Task: estimate the r2SCAN result for HfCoAs₂ in P4/nmm, #129.
Answer: D(EF) with spin-orbit interaction 0.31 per eV per atom

Q: What does r2SCAN give for ordered NbW₁.₅Mo₀.₅ in Imma, #74?
A: The D(EF) with spin-orbit interaction is 0.43 per eV per atom.

Q: What does r2SCAN give for C15 CePt₂?
A: The D(EF) with spin-orbit interaction is 0.65 per eV per atom.

Task: estimate the r²SCAN+rVV10 result for Nd₂Sb in I4/mmm, #139 (remark: 4f levels left out).
Answer: D(EF) with spin-orbit interaction 0.85 per eV per atom